- GaLiSi2O6 clinopyroxene (C2/c), P atom occupying a Si lattice site (P_Si), at the chemical potential limit most favorable to the defect: r2SCAN with HSE06 band edges (remark: The perfect crystal gains by a distortion that a defect or a carrier set off in another calculation, so it is probably unstable at 0 K, and these numbers are for the undistorted form) formation energy (charge +1, Fermi level at VBM) -3.12 eV, formation energy (charge 0, Fermi level at VBM) 2.35 eV, formation energy (charge -1, Fermi level at VBM) 8.11 eV
- Y4BaSi5O17 (P21/m), Zr atom occupying an Y lattice site (Zr_Y), 4f position, fractional coordinates 0.35, 0.66, 0.02, optimal growth conditions for forming this defect: r2SCAN with HSE06 band edges formation energy (charge +1, Fermi level at VBM) -3.87 eV, formation energy (charge 0, Fermi level at VBM) 1.43 eV, formation energy (charge -1, Fermi level at VBM) 7.86 eV
- thorium nitride bromide (P4/nmm), N self-interstitial (N_i), at the chemical potential limit most favorable to the defect: r2SCAN+rVV10 with HSE06 band edges (remark: further charges may be stable) formation energy (charge -1, Fermi level at VBM) 5.58 eV, formation energy (charge -2, Fermi level at VBM) 9.56 eV, formation energy (charge -3, Fermi level at VBM) 12.21 eV
- tetragonal DyBi2O4I (P4/mmm), Fe-for-Dy substitution, in the growth that favours it most: r2SCAN with HSE06 band edges formation energy (charge 0, Fermi level at VBM) 1.84 eV, formation energy (charge -1, Fermi level at VBM) 3.44 eV
- B2CS (I-42d), S-on-B antisite (S_B), at the chemical potential limit most favorable to the defect: r2SCAN with HSE06 band edges formation energy (charge +3, Fermi level at VBM) 5.96 eV, formation energy (charge +2, Fermi level at VBM) 5.39 eV, formation energy (charge +1, Fermi level at VBM) 5.44 eV, formation energy (charge 0, Fermi level at VBM) 6.41 eV, formation energy (charge -1, Fermi level at VBM) 8.25 eV
- Mg2SeS (R-3m), Co on Mg's site, in the growth that favours it most: r2SCAN with HSE06 band edges formation energy (charge +2, Fermi level at VBM) 0.61 eV, formation energy (charge +1, Fermi level at VBM) 0.24 eV, formation energy (charge 0, Fermi level at VBM) 0.62 eV, formation energy (charge -1, Fermi level at VBM) 2.51 eV
- RuMg2LiH7 (P63/mmc), Ru-on-Mg antisite (Ru_Mg), chemical potentials set by the host's decomposition products: r2SCAN with HSE06 band edges (remark: further charges may be stable) formation energy (charge +4, Fermi level at VBM) -1.46 eV, formation energy (charge +3, Fermi level at VBM) -0.78 eV, formation energy (charge +2, Fermi level at VBM) 0.53 eV, formation energy (charge +1, Fermi level at VBM) 2.35 eV, formation energy (charge 0, Fermi level at VBM) 4.32 eV, formation energy (charge -1, Fermi level at VBM) 7.54 eV
- TaRhSr2O6 (I4/m), Rh-on-Ta antisite (Rh_Ta), at the chemical potential limit most favorable to the defect: r2SCAN with HSE06 band edges (remark: further charges may be stable) formation energy (charge -2, Fermi level at VBM) 3.06 eV
- tetragonal double perovskite WCaSr2O6, La atom occupying a Ca lattice site (La_Ca), at the chemical potential limit most favorable to the defect: r2SCAN with HSE06 band edges (remark: further charges may be stable; The perfect crystal gains by a distortion that a defect or a carrier set off in another calculation, so it is probably unstable at 0 K, and these numbers are for the undistorted form) formation energy (charge +2, Fermi level at VBM) -4.10 eV, formation energy (charge +1, Fermi level at VBM) -2.80 eV
- Cr2GaRbO8 (C2/m), O self-interstitial (O_i), chemical potentials set by the host's decomposition products: r2SCAN with HSE06 band edges (remark: further charges may be stable) formation energy (charge +3, Fermi level at VBM) 1.38 eV, formation energy (charge +2, Fermi level at VBM) 0.88 eV, formation energy (charge +1, Fermi level at VBM) 0.75 eV, formation energy (charge 0, Fermi level at VBM) 2.46 eV, formation energy (charge -1, Fermi level at VBM) 5.83 eV
- chalcopyrite CuGaSe2 (I-42d), Cu on Ga's site, in the growth that favours it most: r2SCAN with HSE06 band edges formation energy (charge -2, Fermi level at VBM) 1.83 eV
- CsSbPo2 (P21/c), Sr atom occupying a Cs lattice site (Sr_Cs), at the chemical potential limit most favorable to the defect: r2SCAN+rVV10 with HSE06 band edges formation energy (charge +1, Fermi level at VBM) 0.24 eV, formation energy (charge 0, Fermi level at VBM) 0.98 eV, formation energy (charge -1, Fermi level at VBM) 1.95 eV
- yttrium thiophosphate (I41/acd), Ca atom occupying an Y lattice site (Ca_Y), 8a position (0, 0.25, 0.38), optimal growth conditions for forming this defect: r2SCAN with HSE06 band edges formation energy (charge +1, Fermi level at VBM) 0.81 eV, formation energy (charge 0, Fermi level at VBM) 0.92 eV, formation energy (charge -1, Fermi level at VBM) 1.54 eV
- α-gallium phosphate (P3121), N atom occupying an O lattice site (N_O), 6c site (0.13, 0.73, 0.8), most favorable growth conditions for this defect: r2SCAN with HSE06 band edges formation energy (charge 0, Fermi level at VBM) 2.58 eV, formation energy (charge -1, Fermi level at VBM) 5.89 eV
- paraguanajuatite (bismuth(III) selenide), Bi self-interstitial (Bi_i), at the chemical potential limit most favorable to the defect: r2SCAN+rVV10 with HSE06 band edges (remark: further charges may be stable) formation energy (charge +3, Fermi level at VBM) -0.77 eV, formation energy (charge +2, Fermi level at VBM) 0.04 eV, formation energy (charge +1, Fermi level at VBM) 0.85 eV, formation energy (charge 0, Fermi level at VBM) 1.68 eV
- ordered chalcopyrite zinc tin phosphide, Al atom occupying a Sn lattice site (Al_Sn), at the chemical potential limit most favorable to the defect: r2SCAN with HSE06 band edges formation energy (charge 0, Fermi level at VBM) 0.78 eV, formation energy (charge -1, Fermi level at VBM) 0.82 eV
- ordered Mg0.75Zn0.25O (Cmmm), N atom occupying an O lattice site (N_O), Wyckoff position 4h (0.25, 0, 0.5), at the chemical potential limit most favourable to the defect: r2SCAN with HSE06 band edges formation energy (charge 0, Fermi level at VBM) 3.17 eV, formation energy (charge -1, Fermi level at VBM) 5.37 eV
- Cu3AsS4 (Pmn21), interstitial As, in the growth that favours it most: r2SCAN with HSE06 band edges (remark: further charges may be stable) formation energy (charge +1, Fermi level at VBM) 2.80 eV, formation energy (charge -1, Fermi level at VBM) 3.46 eV
- Ba2B4Se13 (P21/c), O atom occupying a Se lattice site (O_Se), 4e site, x = 0.09, y = 0.12, z = 0.49, in the growth limit that most favours the defect: r2SCAN with HSE06 band edges (remark: further charges may be stable) formation energy (charge 0, Fermi level at VBM) 0.98 eV
- alpha-quartz SiO2 (P3221), B on Si's site, in the growth that favours it most: r2SCAN with HSE06 band edges (remark: further charges may be stable) formation energy (charge +2, Fermi level at VBM) 1.90 eV, formation energy (charge 0, Fermi level at VBM) 1.67 eV, formation energy (charge -1, Fermi level at VBM) 4.59 eV
- spinel MgY2S4, Ho atom occupying an Y lattice site (Ho_Y), at the chemical potential limit most favorable to the defect: r2SCAN with HSE06 band edges formation energy (charge +2, Fermi level at VBM) 0.35 eV, formation energy (charge +1, Fermi level at VBM) 0.01 eV, formation energy (charge 0, Fermi level at VBM) 0.04 eV
- GaInAg2O4 (P-3m1), In-on-Ag antisite (In_Ag), chemical potentials set by the host's decomposition products: r2SCAN with HSE06 band edges (remark: further charges may be stable) formation energy (charge +2, Fermi level at VBM) 1.07 eV, formation energy (charge +1, Fermi level at VBM) 1.97 eV, formation energy (charge 0, Fermi level at VBM) 3.23 eV
- magnesium oxide, N atom occupying an O lattice site (N_O), at the chemical potential limit most favorable to the defect: r2SCAN with HSE06 band edges formation energy (charge +2, Fermi level at VBM) 0.22 eV, formation energy (charge -1, Fermi level at VBM) 4.46 eV
- pyrochlore thulium titanate, Ti-on-Tm antisite (Ti_Tm), at the chemical potential limit most favorable to the defect: r2SCAN with HSE06 band edges (remark: further charges may be stable) formation energy (charge +1, Fermi level at VBM) -2.36 eV, formation energy (charge 0, Fermi level at VBM) 1.08 eV, formation energy (charge -1, Fermi level at VBM) 4.76 eV, formation energy (charge -3, Fermi level at VBM) 12.04 eV
- 2H-molybdenum sulfide selenide, Mn atom occupying a Mo lattice site (Mn_Mo), at the chemical potential limit most favorable to the defect: r2SCAN+rVV10 with HSE06 band edges formation energy (charge +1, Fermi level at VBM) 1.54 eV, formation energy (charge 0, Fermi level at VBM) 1.60 eV, formation energy (charge -1, Fermi level at VBM) 2.47 eV, formation energy (charge -2, Fermi level at VBM) 3.76 eV
- Ag2Ga2Te3Se (C2), Ag vacancy, in the growth that favours it most: r2SCAN+rVV10 with HSE06 band edges formation energy (charge 0, Fermi level at VBM) 0.62 eV, formation energy (charge -1, Fermi level at VBM) 0.65 eV
- Ba3Si2B6O16 (P-1), P atom occupying a Si lattice site (P_Si), at the chemical potential limit most favorable to the defect: r2SCAN with HSE06 band edges (remark: further charges may be stable) formation energy (charge +1, Fermi level at VBM) -2.69 eV, formation energy (charge 0, Fermi level at VBM) 2.99 eV, formation energy (charge -1, Fermi level at VBM) 7.46 eV
- zircon scandium vanadate, F atom occupying an O lattice site (F_O), at the chemical potential limit most favorable to the defect: r2SCAN with HSE06 band edges (remark: further charges may be stable) formation energy (charge +1, Fermi level at VBM) -2.07 eV, formation energy (charge 0, Fermi level at VBM) 0.95 eV
- silver metaborate (Cc), Cl atom occupying an O lattice site (Cl_O), 4a site (0.26, 0.14, 0.73), in equilibrium with the host's decomposition products: r2SCAN with HSE06 band edges formation energy (charge +1, Fermi level at VBM) 2.25 eV, formation energy (charge -1, Fermi level at VBM) 4.72 eV
- BiSb3Te6 (Cm), F atom occupying a Te lattice site (F_Te), 2a position (0.41, 0, 0.8), optimal growth conditions for forming this defect: r2SCAN+rVV10 with HSE06 band edges (remark: further charges may be stable) formation energy (charge +1, Fermi level at VBM) 1.12 eV, formation energy (charge 0, Fermi level at VBM) 1.56 eV, formation energy (charge -1, Fermi level at VBM) 1.92 eV, formation energy (charge -3, Fermi level at VBM) 2.65 eV
- HgMgSi2P4 (I-4), Li atom occupying a Hg lattice site (Li_Hg), at the chemical potential limit most favorable to the defect: r2SCAN with HSE06 band edges formation energy (charge +1, Fermi level at VBM) 1.80 eV, formation energy (charge 0, Fermi level at VBM) 1.35 eV, formation energy (charge -1, Fermi level at VBM) 1.40 eV
- wurtzite-kesterite ZnAg2SiS4, Si-on-Zn antisite (Si_Zn), at the chemical potential limit most favorable to the defect: r2SCAN with HSE06 band edges (remark: further charges may be stable) formation energy (charge +2, Fermi level at VBM) -0.84 eV, formation energy (charge +1, Fermi level at VBM) 0.93 eV, formation energy (charge 0, Fermi level at VBM) 2.03 eV